Compound & Symmetry & Functional & Reflectance at 450 nm [%] & Reflectance at 550 nm [%] & Reflectance at 633 nm [%] & Reflectance at 650 nm [%] \\
\hline
ZrAgSn2 & P4/nmm & DFT-r2SCAN & 52 & 56 & 59 & 59 \\
Mg2NiZn2 & C2/c & DFT-r2SCAN & 68 & 66 & 66 & 67 \\
Sr3Rh7B2 & R-3m & DFT-r2SCAN & 45 & 58 & 64 & 65 \\
TiFeAl & Cmcm & DFT-r2SCAN & 50 & 49 & 51 & 52 \\
Sr2PdCu3Ga4 & P-4m2 & DFT-r2SCAN & 64 & 74 & 77 & 77 \\
Ti5C4O & R-3m & DFT-r2SCAN & 48 & 44 & 38 & 37 \\
Rh4CuGa5 & P4/mmm & DFT-r2SCAN & 47 & 53 & 53 & 54 \\
HfTiN2 & I41/amd & DFT-r2SCAN & 32 & 71 & 88 & 89 \\
Ti2NiPdCu2Al2 & P-4m2 & DFT-r2SCAN & 42 & 43 & 46 & 46 \\
PtCuAgIn & F-43m & DFT-r2SCAN & 44 & 62 & 73 & 78 \\
Pd5AuIn2 & Pbam & DFT-r2SCAN & 58 & 66 & 68 & 68 \\
CrRu6Al5 & Cmmm & DFT-r2SCAN & 52 & 56 & 62 & 62 \\
TaPdAl2 & P4/mmm & DFT-r2SCAN & 53 & 52 & 53 & 53 \\
NbW2MoS8 & Pmm2 & r2SCAN+rVV10 & 41 & 35 & 33 & 32 \\
La2PdAl & P4/mmm & DFT-r2SCAN & 55 & 59 & 62 & 62 \\
MnCuAuZn & F-43m & DFT-r2SCAN & 31 & 58 & 74 & 75 \\